Simulation summary

NbPbTeOx glass (Nb:Pb:Te = 32:7:61) by r2SCAN with HSE06's shift (remark: a learned potential made the glass) => calculated band gap energy by the Tauc method 3.50 eV, refractive index (633 nm) 2.202
Ge–Te–S glass (38 at.% Ge, 15 at.% Te and 47 at.% S) by r2SCAN with HSE06's shift (remark: a learned potential made the glass; this method failed a lab check: Tauc gap, between like materials) => calculated band gap energy by the Tauc method 1.186 eV